Simulation summary

yttrium platinum antimonide (YPtSb) in F-43m (type: PbFCl) was studied in the relaxation of a second structure type (PBEsol), where its ΔV/V0 (original phase → PbFCl-type) equals -5.8 % and its DFT energy gap difference (PbFCl-type minus starting phase) equals -0.35 eV.